DFT results

MACE-MPA-0 (machine-learned potential) gives Hg2Mg3S3Te2 [R3m] a G$_{VRH}$ of 13.64 GPa, a polycrystalline Young's modulus (Hill) of 36.87 GPa, a c$_{11}$ of 59.27 GPa, a c$_{12}$ of 32.64 GPa, a c$_{13}$ of 29.44 GPa and a c$_{33}$ of 71.79 GPa. r2SCAN+SOC predicts that electrons in monoclinic ZrCl$_{4}$ [No. 13] has a Seebeck coefficient at 600 K and a carrier concentration of 1e+18 cm⁻³ of -802 uV/K, a Seebeck coefficient at 600 K and a carrier concentration of 1e+19 cm⁻³ of -603 uV/K, a Seebeck coefficient at 600 K and a carrier concentration of 1e+20 cm⁻³ of -405 uV/K and a Seebeck coefficient at 600 K and a carrier concentration of 1e+21 cm⁻³ of -208 uV/K.